Computed values

cubic RuNiPtTi in F$\bar{4}$3m by SOGGA -> enthalpy of formation -0.22 eV atom⁻¹
hexagonal BaS in P6$_{3}$/mmc by r2SCAN+rVV10 -> enthalpy of formation -2.38 eV atom⁻¹; vs measured: BaS (NaCl type, Fm-3m): formation enthalpy = -443.5 kJ/mol (298 K)
ScHf3Mn8 in Cm by DFT-r2SCAN -> enthalpy of formation -0.14 eV atom⁻¹
LiAlO2 in P41212 by DFT-r2SCAN -> enthalpy of formation -2.96 eV atom⁻¹; vs measured: formation enthalpy = -1188.7 kJ/mol, or -3.0799 eV/atom (γ, 298.15 K, solution calorimetry)
rhombohedral CaNi$_{4}$S$_{8}$ in R$\bar{3}$m by DFT-PBEsol -> enthalpy of formation -0.55 eV atom⁻¹
orthorhombic ZrSnTe$_{4}$ in Imma by r2SCAN+SOC (remark: doubtful: it includes the strain energy of another functional's geometry) -> enthalpy of formation -0.57 eV atom⁻¹
tetragonal NiCu$_{2}$Zn$_{3}$ in P4/mmm by PET-OMat-S (machine-learned potential) -> enthalpy of formation -0.14 eV atom⁻¹
La2Cu2GeSi in P4mm by DFT-r2SCAN -> enthalpy of formation -0.64 eV atom⁻¹
rock-salt MgS by PET-OMATPES (a learned potential that was trained on r2SCAN), at its own relaxed structure and not DFT's -> enthalpy of formation -1.67 eV atom⁻¹; vs measured: formation enthalpy = -346 kJ/mol (298.15 K)
tetragonal Sr$_{3}$TiSiO$_{7}$ in I4mm by DFT-HSE06 -> enthalpy of formation -3.03 eV atom⁻¹
monoclinic Y$_{5}$MgSe$_{6}$ in C2/m by DFT-r2SCAN -> enthalpy of formation -1.89 eV atom⁻¹
orthorhombic Tl$_{2}$ZnTe$_{2}$ in Ibam by r2SCAN+rVV10 -> enthalpy of formation -0.37 eV atom⁻¹